First-principles data

According to r²SCAN with HSE06 band edges, a native selenium interstitial (Se_i) in Mg2OSe (Pmmn) (in the growth that favours it most) has a formation energy with the Fermi level at midgap of 3.32 eV.

According to r²SCAN with HSE06 band edges, an antimony substitutional on tellurium (Sb_Te) in wurtzite BeTe (P63mc) (in the growth that favours it most) has a formation energy with the Fermi level at midgap of 0.19 eV.

At the r²SCAN with HSE06 band edges level, Sm on Ag's site in AgZnGaS3 (Cm) (in the growth that favours it most) (remark: further charges may be stable) shows a formation energy with the Fermi level at midgap of 2.40 eV.

At the r²SCAN with HSE06 band edges level, a nickel substitutional on silicon (Ni_Si) in 24R-SiC (site 3a at 0 0 0.71, in the growth that favours it most) shows a formation energy with the Fermi level at midgap of 4.26 eV.

At the r²SCAN with HSE06 band edges level, a nitrogen substitutional on oxygen (N_O) in double perovskite NaCa2IO6 (site 4e at 0.18 0.17 0.45, in equilibrium with the phases into which the crystal would decompose) shows a formation energy with the Fermi level at midgap of 5.06 eV.

According to r²SCAN+rVV10 with HSE06 band edges, a terbium substitutional on barium (Tb_Ba) in Ba2ZnBi2 (Ibam) (in the growth that favours it most) has a formation energy with the Fermi level at midgap of 1.04 eV.

According to r²SCAN with HSE06 band edges, a barium-site vacancy (V_Ba) in tetragonal Ba2MgSi2O7 (in the growth that favours it most) (remark: further charges may be stable) has a formation energy with the Fermi level at midgap of 1.48 eV.

At the r²SCAN+rVV10 with HSE06 band edges level, P on As's site in BaGa2As2 (P21/c) (site 4e at 0.29 0.11 0.97, in the growth that favours it most) shows a formation energy with the Fermi level at midgap of 0.04 eV.